At the HSE06 level, MnFeO₂ (P4/mmm, no. 123) shows a net magnetic moment of 2.15 μB per atom.
At the r2SCAN level, NbPd₄Pt₄ (I4/mmm, no. 139) (remark: metallic, and in good metals electrons carry most of the heat) shows a bulk over shear modulus of 3.04, a longitudinal sound speed of 4.57 km/s, a transverse sound speed of 2.18 km/s, a mean sound speed of 2.46 km/s, a Debye temperature of 295 K and a minimum lattice thermal conductivity of 0.81 W/(m K).